DFT results

| compound | space group | method | result |
|---|---|---|---|
| MgB | R-3m | PET-OMAD-S (machine-learned potential) | conventional cell volume (hexagonal axes) 149.1 Å³; number of atoms in the cell 12; volume per atom 12.43 Å³ |
| K3Y(BO3)2 | P-3m1 | r²SCAN | conventional cell volume 179.6 Å³; number of formula units Z 1; volume per atom 14.97 Å³ |
| SrLaPt2P2 | P-3m1 | MACE-MPA-0 (machine-learned potential) | conventional cell volume 130.2 Å³; number of atoms in the cell 6 |
| Sr2Y2O5 | P-1 | r²SCAN | conventional cell volume 306.5 Å³; number of formula units Z 2 |
| SnGeSeTe | Pm, No. 6 | r2SCAN+rVV10 | conventional cell volume 222.1 Å³; number of formula units Z 2; volume per atom 27.77 Å³ |
| SnPbGe₃Si₃ | Pm, No. 6 | r²SCAN | conventional cell volume 199.5 Å³; number of formula units Z 1 |
| ordered PbS₀.₅Te₀.₅ | P4/mmm, No. 123 | PBEsol | conventional cell volume (4 atoms) 119.5 Å³; volume per atom 29.87 Å³ |
| SiSn | P63mc | r²SCAN | conventional cell volume 108.7 Å³; number of atoms in the cell 4 |
| ScTaV₂Re₂ | Imm2, No. 44 | optB88-vdW | conventional cell volume 193.7 Å³; number of formula units Z 2 |
| RbCdF₃ (rubidium cadmium trifluoride) | Pm3̄m, No. 221 | SevenNet-0 (machine-learned potential) | conventional cell volume 91.60 Å³; number of formula units Z 1 |
| SrCaCoMoO₆ | I4̄, No. 82 | r²SCAN | conventional cell volume (Z = 2) 237.1 Å³ |
| Cs2CuF4 | Cmce | r²SCAN | conventional cell volume 546.8 Å³; number of formula units Z 4 |